{"formula": "CaMg3PAsI2", "sg": "Pm", "xc": "DFT-LDA", "volume of the conventional unit cell (8 atoms) [Å³]": 196.4}
{"formula": "Co5B2", "sg": "C2/c", "xc": "GGA-PBEsol", "volume of the conventional unit cell (Z = 4) [Å³]": 248.6}
{"formula": "LuTi3N4", "sg": "P63/mmc", "xc": "HSE", "volume of the conventional unit cell (Z = 2) [Å³]": 162.3}
{"formula": "Ba4SeTe3", "sg": "Pmmm", "xc": "HSE", "volume of the conventional unit cell (8 atoms) [Å³]": 335.4}
{"formula": "GaAlNAs", "sg": "P3m1", "xc": "MACE-MPA-0 (machine-learned potential)", "volume of the conventional unit cell [Å³]": 200.3, "number of formula units Z": 3, "volume per atom [Å³]": 16.69}
{"formula": "strontium tetraborate (SrB4O7)", "sg": "Pmn21", "xc": "HSE", "volume of the conventional unit cell [Å³]": 200.9, "number of atoms in the cell": 24, "volume per atom [Å³]": 8.370}
{"formula": "wurtzite beryllium selenide", "sg": "P63mc", "xc": "PBE+D3", "volume of the conventional unit cell (Z = 2) [Å³]": 68.72}
{"formula": "ZrCr2MoN4", "sg": "P3m1", "xc": "PET-OMat-S (machine-learned potential)", "remark": "not the ground state", "volume of the conventional unit cell (8 atoms) [Å³]": 79.61}